* Au₂Ge₂BiSb [#6], +0.5% [001] uniaxial strain: r2SCAN meta-GGA lowest optical phonon at the zone centre (negative if imaginary) 38.39 cm⁻¹
* Te₂Se [#160], under biaxial strain of -2.4% in the (0001) plane: r2SCAN+D3(BJ) lowest optical phonon at the zone centre (negative if imaginary) 87.56 cm⁻¹, mean lattice thermal conductivity at 300 K 3.188 W/(m K), lattice thermal conductivity across the c axis at 300 K 4.253 W/(m K), lattice thermal conductivity along the c axis at 300 K 1.056 W/(m K), mean lattice thermal conductivity at 300 K with a single isotope of each element 3.211 W/(m K)
* SrIrNiZn [R3m]: DFT (PBEsol) lowest optical phonon at the zone centre (negative if imaginary) 71.19 cm⁻¹, resistivity from phonons at 300 K (in the basal plane) 17.54 μΩ cm, resistivity from phonons at 300 K (along c) 48.36 μΩ cm, electron-phonon coupling constant λ 0.254, electrons' mean free path at 300 K 9.392 nm
* Zn₆S₃Se₂Te [#156], under biaxial strain of -0.75% in the (0001) plane: Stillinger-Weber (force field) lowest optical phonon at the zone centre (negative if imaginary) 38.38 cm⁻¹
* CaMgPt₂O₆ [#146]: r2SCAN meta-GGA lowest optical phonon at the zone centre (negative if imaginary) 173.4 cm⁻¹, mean electronic relative permittivity 9.221, long-wavelength refractive index (mean over directions) 3.037
* Sc₄InYN₆ [#12]: DFT (PBEsol) lowest optical phonon at the zone centre (negative if imaginary) 133.0 cm⁻¹, mean electronic relative permittivity 10.01, mean lattice thermal conductivity at 300 K 9.478 W/(m K), mean lattice thermal conductivity at 300 K with a single isotope of each element 9.483 W/(m K), long-wavelength refractive index (mean over directions) 3.164
* Gd₃CoSn [#221]: DFT (PBEsol) lowest optical phonon at the zone centre (negative if imaginary) 59.41 cm⁻¹
* Ga₂Sb₂TeS₃Se₂ [#1]: r2SCAN meta-GGA lowest optical phonon at the zone centre (negative if imaginary) 40.32 cm⁻¹
* LiCuGa2Se2S2 [C2], +2.4% biaxial strain in the (010) plane: PET-OMat-S+D3(BJ) (machine-learned potential) lowest optical phonon at the zone centre (negative if imaginary) 68.94 cm⁻¹
* cubic perovskite strontium ferrate(IV): MACE-MPA-0 (machine-learned potential) lowest optical phonon at the zone centre (negative if imaginary) 129.6 cm⁻¹
* Fe2Ni3Pd [P4/mmm]: r2SCAN meta-GGA lowest optical phonon at the zone centre (negative if imaginary) 90.51 cm⁻¹
* ordered PtSi₀.₅Ge₁.₅ [#156], lattice parameters set to Sn₂SiGe₃ values: optB88-vdW (remark: doubtful: a control may not isolate what it is meant to, or may not be quite as described) lowest optical phonon at the zone centre (negative if imaginary) 31.05 cm⁻¹